Calculated properties

1. alpha-SbO2: r²SCAN Kurtz–Perry effective second-harmonic generation coefficient dKP 1.09 pm/V, max. d_SHG (all polarizations parallel) 1.94 pm/V, Miller δ 0.020 pm/V
2. KTl2PdF6 in P21/c: r²SCAN closest Pd–F contact distance 1.95 Å, closest K–F contact distance 2.56 Å, closest Tl–F contact distance 2.60 Å
3. Sr2MgSb2 in Cmc21: r2SCAN+rVV10 maximum phonon frequency 275 cm-1, zone-center wavenumber νLO of the highest longitudinal mode 272 cm-1, mean vibrational frequency 124 cm-1, equivalent Debye temperature for the first phonon frequency moment 238 K, largest phonon band gap 27 cm-1, zero-point energy 23.1 meV atom⁻¹
4. Sr3Ga2Sn3 in Cmcm: r²SCAN mean imaginary part of the interband dielectric function from 800 to 2500 nm 25
5. Co2WAl in P4/mmm: r²SCAN unscreened Drude plasma frequency ħω_p 4.60 eV, smallest eigenvalue of the unscreened plasma frequency tensor 3.83 eV, energy of the lowest plasmon mode 21.79 eV, solar absorptivity of the opaque material 44 %, VLT (10 nm film) 22 %, energy width ΔE of the hyperbolic window 0.00 eV
6. Ga(SO4)F in C2/c: r2SCAN shifted to the HSE06 gap lowest photon energy with direct absorption coefficient α_dir ≥ 1 μm⁻¹ 7.25 eV, theoretical onset energy in excess of the band gap Eg 1.00 eV, lowest photon energy with direct absorption coefficient α_dir ≥ 10 μm⁻¹ 8.16 eV, linear absorption coefficient (direct transitions, 589 nm) 0.00 per μm, theoretical maximum power conversion efficiency of a 0.5 μm thick solar cell from direct absorption 0.0 %
7. C8H14Cl2N10 in P-1: r2SCAN+rVV10 mean Bader charge on carbon atoms 0.68 e, mean Bader charge on hydrogen atoms 0.38 e, mean Bader charge on nitrogen atoms -0.93 e, mean Bader charge on chlorine atoms -0.78 e
8. LaScNiS3 in P21/m, neutral nickel vacancy, supercell size: 24 atoms, reference: pure elements: r²SCAN E_form -0.19 eV
9. DyCuOSe in P4/nmm: r2SCAN + SOC undoped conductivity σ divided by scattering time τ at 900 K 0.00021 ×10¹⁸ per Ω m s
10. Mg3HgSe4 in P-43m: r²SCAN bulk modulus K 50 GPa
11. Ti4RuRh3 in P4/mmm: r²SCAN modulus of rigidity 45.2 GPa, Young's modulus of elasticity 127 GPa, Poisson's ratio (μ) 0.40, density 8.52 g/cm3, bulk modulus of elasticity 211 GPa, universal anisotropy index (5G_V/GR + KV/KR − 6) 3.0
12. Cu2Cr3SbS8 in R-3m: r²SCAN mean Bader charge on copper atoms 0.60 e, mean Bader charge on chromium atoms 1.41 e, mean Bader charge on antimony atoms 1.67 e, mean Bader charge on sulfur atoms -0.89 e